Calculated properties

Within r2SCAN+rVV10, Ag1 Cs1 Te2 Tl1 (space group C2/m) is found to have an energy of formation of -0.50 eV/atom.

Within r2SCAN, Hg8SSe7 (space group P3m1) is found to have an energy of formation of -0.23 eV/atom.

F7 Mn1 Na1 V1 (space group Cc) was studied in r2SCAN+U, where its energy of formation equals -3.03 eV/atom.

A random alloy of Pb0.636Zn0.364S (space group Fm-3m) was studied in r2SCAN+rVV10 (remark: The cell didn't keep the structure that is given, since its atoms moved up to 1.4 Å from their sites, so its values are those of a distorted form), where its energy of formation equals -0.65 eV/atom.

HfZr2Si2 (space group P4/mbm) was studied in r2SCAN, where its energy of formation equals -0.91 eV/atom.

Ba3 Co4 Sn16 (space group I4/mmm) was studied in r2SCAN, where its energy of formation equals -0.17 eV/atom.

C3 Ge1 Si1 (space group R-3m) was studied in LDA (remark: doubtful: it includes the strain energy of another functional's geometry), where its energy of formation equals 0.45 eV/atom.

H6 Mn1 Na2 Rb1 (space group P21/c) was studied in r2SCAN, where its energy of formation equals -0.18 eV/atom.